Calculated properties

BaAuAl2 in R-3m by DFT (r2SCAN) -> avg. Bader vol. (Ba) 31.3 Å^3, avg. Bader vol. (Au) 40.2 Å^3, avg. Bader vol. (Al) 16.5 Å^3
Co3(N2H4)2(N3)6 in P21/c by DFT (r2SCAN) -> avg. Bader vol. (Co) 9.4 Å^3, avg. Bader vol. (N) 13.2 Å^3, avg. Bader vol. (H) 3.3 Å^3
C4H24Cl7LuN4 in Pba2 by r2SCAN+rVV10 -> avg. Bader vol. (N) 13.3 Å^3, avg. Bader vol. (H) 4.7 Å^3, avg. Bader vol. (Lu) 13.1 Å^3, avg. Bader vol. (C) 10.0 Å^3, avg. Bader vol. (Cl) 33.5 Å^3
LaRuAl5 in P4/mmm by DFT (r2SCAN) -> avg. Bader vol. (La) 21.7 Å^3, avg. Bader vol. (Ru) 38.1 Å^3, avg. Bader vol. (Al) 15.3 Å^3
V5S8 in P312 by r2SCAN+rVV10 -> avg. Bader vol. (V) 9.2 Å^3, avg. Bader vol. (S) 20.5 Å^3
Ag2InAsS4 in P1 by DFT (r2SCAN) -> avg. Bader vol. (Ag) 19.8 Å^3, avg. Bader vol. (In) 16.3 Å^3, avg. Bader vol. (As) 17.6 Å^3, avg. Bader vol. (S) 23.6 Å^3
CaLa5In6 in Cmmm by DFT (r2SCAN) -> avg. Bader vol. (Ca) 15.7 Å^3, avg. Bader vol. (La) 26.5 Å^3, avg. Bader vol. (In) 36.5 Å^3
Pr4Si3S12 in R3c by DFT (r2SCAN) -> avg. Bader vol. (Pr) 19.7 Å^3, avg. Bader vol. (Si) 5.5 Å^3, avg. Bader vol. (S) 28.0 Å^3
La6As3P2S in C2/m by r2SCAN+rVV10 -> avg. Bader vol. (La) 22.7 Å^3, avg. Bader vol. (As) 34.8 Å^3, avg. Bader vol. (P) 33.1 Å^3, avg. Bader vol. (S) 30.5 Å^3
V6NiRh5 in Immm by DFT (r2SCAN) -> avg. Bader vol. (V) 9.9 Å^3, avg. Bader vol. (Ni) 13.0 Å^3, avg. Bader vol. (Rh) 17.2 Å^3
NaInI2 in R3m by r2SCAN+rVV10 -> avg. Bader vol. (Na) 10.2 Å^3, avg. Bader vol. (In) 33.2 Å^3, avg. Bader vol. (I) 51.8 Å^3
EuPdIn in Pnma by DFT (r2SCAN) -> avg. Bader vol. (Eu) 20.8 Å^3, avg. Bader vol. (Pd) 26.0 Å^3, avg. Bader vol. (In) 24.1 Å^3
K3Ce2YS6 in C2/m by r2SCAN+rVV10 -> avg. Bader vol. (K) 21.1 Å^3, avg. Bader vol. (Ce) 20.5 Å^3, avg. Bader vol. (Y) 14.8 Å^3, avg. Bader vol. (S) 34.5 Å^3
LuScO3 in P63cm by DFT (r2SCAN) -> avg. Bader vol. (Lu) 11.8 Å^3, avg. Bader vol. (Sc) 9.1 Å^3, avg. Bader vol. (O) 14.6 Å^3
BiNi2Te3 in C2/m by r2SCAN+rVV10 -> avg. Bader vol. (Bi) 27.0 Å^3, avg. Bader vol. (Ni) 13.1 Å^3, avg. Bader vol. (Te) 29.1 Å^3
C17H16N2O in P1 by r2SCAN+rVV10 -> avg. Bader vol. (C) 9.9 Å^3, avg. Bader vol. (H) 6.0 Å^3, avg. Bader vol. (O) 15.2 Å^3, avg. Bader vol. (N) 16.4 Å^3
La2Rh4Ge3P in P-4m2 by DFT (r2SCAN) -> avg. Bader vol. (La) 20.5 Å^3, avg. Bader vol. (Rh) 19.2 Å^3, avg. Bader vol. (Ge) 16.2 Å^3, avg. Bader vol. (P) 16.4 Å^3
Na2CeI6 in R-3 by r2SCAN+rVV10 -> avg. Bader vol. (Na) 10.0 Å^3, avg. Bader vol. (Ce) 20.3 Å^3, avg. Bader vol. (I) 52.2 Å^3
Li2AcPO in Cmcm by DFT (r2SCAN) -> avg. Bader vol. (Li) 3.2 Å^3, avg. Bader vol. (Ac) 23.5 Å^3, avg. Bader vol. (P) 34.6 Å^3, avg. Bader vol. (O) 15.8 Å^3
Sr2GeSe2S2 in Ama2 by r2SCAN+rVV10 -> avg. Bader vol. (Sr) 19.6 Å^3, avg. Bader vol. (Ge) 13.8 Å^3, avg. Bader vol. (Se) 36.4 Å^3, avg. Bader vol. (S) 30.5 Å^3
AuAsTe in Cm by r2SCAN+rVV10 -> avg. Bader vol. (Au) 22.4 Å^3, avg. Bader vol. (As) 22.6 Å^3, avg. Bader vol. (Te) 28.3 Å^3
BaLa2In2Se7 in Pbam by r2SCAN+rVV10 -> avg. Bader vol. (Ba) 27.4 Å^3, avg. Bader vol. (La) 21.8 Å^3, avg. Bader vol. (In) 18.5 Å^3, avg. Bader vol. (Se) 31.8 Å^3
T′-La2CuO4 by DFT (r2SCAN) -> avg. Bader vol. (La) 17.8 Å^3, avg. Bader vol. (Cu) 12.5 Å^3, avg. Bader vol. (O) 13.1 Å^3
In4S3 in Pnnm by r2SCAN+rVV10 -> avg. Bader vol. (In) 23.3 Å^3, avg. Bader vol. (S) 28.0 Å^3